Formula, Space group, System, lab value, Method, Remark, Result
Ru2Ir3, C2/c, -, -, DFT-r2SCAN, -, mean Bader charge (Ru) 0.28 e; mean Bader charge (Ir) -0.19 e
SrCuScSe3, P21/m, point defect Mg_{Cu}, -, r2SCAN with HSE06 band edges, -, transition level above valence band (+1/0) 1.27 eV; transition level below conduction band (+1/0) 0.03 eV
K2LiCu3F12, C2, -, -, DFT-HSE06, -, calculated band gap 3.02 eV
Sc2Fe2Ga2C, C2/m, -, -, DFT-r2SCAN, -, field gradient Vzz (Ga) -5.70 ×10²¹ V/m²; field gradient's asymmetry (Ga) 0.68; quadrupole coupling size (Ga) 23.6 MHz; highest NQR line (Ga) 12.6 MHz; field gradient Vzz (C) -1.53 ×10²¹ V/m²; field gradient's asymmetry (C) 0.53
SrMg2Ag4, I4/mmm, "(100) slab, 14.3 Å thick layer", -, DFT-r2SCAN, -, density of states within about 0.2 eV of the Fermi level 0.428 states/eV per atom
BaLaCuO3, Cmcm, "(010) surface, ending in Ba over CuO2, from the bulk band edges", -, DFT-r2SCAN, -, surface ionization energy 2.59 eV
rock-salt RbCl, -, -, "formation enthalpy = -430.4 kJ/mol (rock-salt, 298 K)", r2SCAN0, -, energy of formation -2.25 eV per atom
MnO(OH)·H2O, P1, -, -, r2SCAN+U, the magnetic order is undecided, largest atomic moment 3.35 μB; magnetisation 0.28 T
YCr2Si2C, P4/mmm, -, -, DFT-r2SCAN, -, mean spins with what they induce (Cr) 1.47 μB
LiGdW2O8, P2/c, -, -, DFT-r2SCAN, -, energy above hull 0.0 meV/atom; cohesive energy 6.41 eV/atom; density 7.39 g/cm³; formation energy with spin-orbit coupling -2.712 eV/atom
Lu2GeO5, P21/c, at 600 K, -, DFT-r2SCAN, -, lattice thermal conductivity within one 100 nm grain (a) 1.3 W/(m K); lattice thermal conductivity within one 100 nm grain (b) 1.8 W/(m K); lattice thermal conductivity within one 100 nm grain (c) 1.5 W/(m K)
Na2Be2F7, C2/m, -, -, DFT-r2SCAN, -, quadrupole coupling size (Be) 0.615 MHz; highest NQR line (Be) 0.351 MHz